Simulation summary

Zr8CuAl2 [P4/mmm] by r²SCAN -> interband part of Im ε(ω) at a photon energy of 0.5 eV 86, interband part of Im ε(ω) at a photon energy of 0.75 eV 62, interband part of Im ε(ω) at a photon energy of 1 eV 48, interband part of Im ε(ω) at a photon energy of 1.25 eV 41, interband part of Im ε(ω) at a photon energy of 1.5 eV 31, interband part of Im ε(ω) at a photon energy of 2 eV 23
MnPdAu2 [P4/mmm] by r²SCAN -> N_3d(EF) of Mn in states/(eV·Mn atom) 0.11, N_4d(EF) of Pd in states/(eV·Pd atom) 0.098, N_5d(EF) of Au in states/(eV·Au atom) 0.058
Sc4P3 [R-3m] by r²SCAN -> density 3.19 g/cm3, decomposition energy (negative if stable) 72 meV/atom, crystal binding energy relative to isolated atoms 5.18 eV/atom, N(EF) 0.31 per eV per atom
tetragonal SrMoO4, cobalt replacing molybdenum, 1 out of 8 by r2SCAN+rVV10 -> total spin magnetic moment of the cell 3 μ_B, largest local magnetic moment (spin contribution) 1.757 μ_B
Zr2Se3S [Pmn21], temp. 300 K by r2SCAN+rVV10 -> median velocity of phonons carrying heat along the best-conducting direction 2.5 km/s, median phonon lifetime (heat-carrying modes, κ_max direction) 14 ps
1T-ZrS2 by GGA-PBEsol -> high-frequency dielectric constant 9.95 [lab value: electronic permittivity 9.23 (CdI2 type, in the basal plane, 298 K, infrared reflectance)]
Cu3GeO4 [Pmn21] by r2SCAN+U -> ρλ product along the least favorable axis 764 ×10⁻¹⁶ Ω m², current spin polarization -100 %
AgRuTeO6 [P-31c] by r²SCAN -> E_form -0.90 eV/atom
Rb3KPd2As2 [Pm] by r2SCAN+rVV10 -> E_form -0.45 eV/atom
Mn2CrSe6 [C2/m] by HSE -> calculated Eg 0.00 eV
Ta3Au2 [I4/mmm] by r²SCAN -> unscreened intraband plasma energy 4.15 eV, minimum principal-axis bare plasma energy ħω_p,min 3.10 eV, lowest plasmon excitation energy 16.08 eV, solar absorptance of an opaque sample 46 %, daylight transmission at 10 nm thickness 20 %, hyperbolic bandwidth 0.00 eV
ScRu2Ge2 [I4/mmm] by r²SCAN -> magnitude of CQ(Ru) 61.2 MHz, highest Ru NQR frequency 18.3 MHz, Vzz at the Ge nucleus 5.16 ×10²¹ V/m², EFG asymmetry parameter η at the Ge site 0.00, magnitude of CQ(Ge) 24.5 MHz, highest Ge NQR frequency 4.08 MHz